DFT results

| Compound | Space group | System | Method | Cleaving energy [J/m2] |
|---|---|---|---|---|
| WSTe | Pmma, no. 51 | nanosheet, 2 layers | rVV10 | 0.48 |
| 2H-NbTe<sub>2</sub> | P6<sub>3</sub>/mmc, no. 194 | nanosheet, 3 layers | r2SCAN+D3(BJ) | 0.53 |
| SiTe | R-3m, no. 166 | nanosheet, 3 layers | r2SCAN+rVV10 | 0.32 |
| TaS<sub>2</sub>H | R3m, no. 160 | nanosheet, 1 layer | DFT-LDA | 0.19 |
| orthorhombic SiAs<sub>2</sub> | - | nanosheet, 1 layer | PET-OMat-S+D3(BJ) (machine-learned potential) | 0.39 |
| PbI2 | P3m1 | sheet, 3 layers | r2SCAN+rVV10 | 0.19 |
| hafnium zirconium selenide Hf<sub>2</sub>ZrSe<sub>6</sub> | C2/m, no. 12 | nanosheet, 2 layers | PET-OMAD-S+D3(BJ) (machine-learned potential) | 0.77 |
| BiSeI | P2<sub>1</sub>/m, no. 11 | nanosheet, 2 layers | rVV10 | 0.31 |
| NbS2Br2 | C2/m | sheet, 2 layers | r2SCAN+D3(BJ) | 0.27 |
| Ge<sub>2</sub>Te<sub>3</sub> | R-3m, no. 166 | nanosheet, 1 layer | r2SCAN+rVV10 | 0.36 |
| HfTaSe<sub>2</sub>Te<sub>2</sub> | C2/m, no. 12 | nanosheet, 2 layers | rVV10 | 0.45 |
| Ag2TcBr6 | R-3 | sheet, 2 layers | r2SCAN+rVV10 | 0.29 |
| SrO<sub>4</sub>Cl<sub>2</sub> | Ccce, no. 68 | nanosheet, 2 layers | r2SCAN+D3(BJ) | 0.30 |
| α-TiCl3 | R-3 | sheet, 1 layer | rev-vdW-DF2 | 0.23 |
| NbS<sub>2</sub>H | R3m, no. 160 | nanosheet, 2 layers | HSE06+D3 | 0.34 |
| In2Ga6Se7S | Cm | sheet, 1 layer | rVV10 | 0.32 |